Calculated properties

We ran r2SCAN on tetragonal Mn1 Pt1 (P4/mmm) and found that its heat capacity at constant pressure at 300 K is 48.4 J/(mol K), its specific heat at 300 K is 0.194 J/(g K) and its electrons part of heat capacity is 0.2 J/(mol K).
We ran r2SCAN on NiPt3Si4 (P21/m) and found that its heat capacity at constant pressure at 300 K is 184.0 J/(mol K), its specific heat at 300 K is 0.244 J/(g K) and its electrons part of heat capacity is 1.6 J/(mol K).
When L12 TaRh₃ (Pm3̄m) is calculated with r2SCAN, the heat capacity at constant pressure at 300 K is 97.2 J/(mol K), the specific heat at 300 K is 0.199 J/(g K) and the electrons part of heat capacity is 1.6 J/(mol K).
When trigonal C1 Mo2 (P3̄1m) is calculated with r2SCAN, the heat capacity at constant pressure at 300 K is 61.5 J/(mol K), the specific heat at 300 K is 0.301 J/(g K) and the electrons part of heat capacity is 1.2 J/(mol K). Experiment gives C1 Mo2 (phase not stated) a heat capacity of 60.2 J/(mol K) (298.15 K).
When Nb2GaC MAX phase (P63/mmc) is calculated with r2SCAN, the heat capacity at constant pressure at 300 K is 84.8 J/(mol K), the specific heat at 300 K is 0.317 J/(g K) and the electrons part of heat capacity is 1.2 J/(mol K).
We ran r2SCAN on tetragonal CrB and found that its heat capacity at constant pressure at 300 K is 34.4 J/(mol K), its specific heat at 300 K is 0.548 J/(g K) and its electrons part of heat capacity is 0.8 J/(mol K). In experiments on CrB (Cmcm), the heat capacity is 8.561 cal/(mol K) (298 K).
When orthorhombic Fe6 Ga6 Sc1 (Immm) is calculated with r2SCAN, the heat capacity at constant pressure at 300 K is 311 J/(mol K), the specific heat at 300 K is 0.389 J/(g K) and the electrons part of heat capacity is 4 J/(mol K).
When Rh is calculated with r2SCAN, the heat capacity at constant pressure at 300 K is 24.9 J/(mol K), the specific heat at 300 K is 0.242 J/(g K) and the electrons part of heat capacity is 0.9 J/(mol K). Experiment gives Rh (Fm-3m) a heat capacity of 24.98 J/(mol K) (fcc).
We ran r2SCAN on cubic Ti1 W7 (Im3̄m) and found that its heat capacity at constant pressure at 300 K is 191.2 J/(mol K), its specific heat at 300 K is 0.143 J/(g K) and its electrons part of heat capacity is 2.4 J/(mol K).
When orthorhombic ordered TiGe₀.₂₅Si₁.₇₅ (I2₁2₁2₁) is calculated with r2SCAN, the heat capacity at constant pressure at 300 K is 66.6 J/(mol K), the specific heat at 300 K is 0.579 J/(g K) and the electrons part of heat capacity is 0.6 J/(mol K).
When Fe3Si (Fm-3m) is calculated with r2SCAN, the heat capacity at constant pressure at 300 K is 94.8 J/(mol K), the specific heat at 300 K is 0.485 J/(g K) and the electrons part of heat capacity is 2.0 J/(mol K). As measured, Fe3Si (Fm-3m) has a heat capacity of 98.4 J/(mol K) (298 K).
We ran r2SCAN on B20 FeSi and found that its heat capacity at constant pressure at 300 K is 43.6 J/(mol K), its specific heat at 300 K is 0.519 J/(g K) and its electrons part of heat capacity is 0.6 J/(mol K). When FeSi (P213) is measured, the heat capacity is 48.5 J/(mol K) (298 K).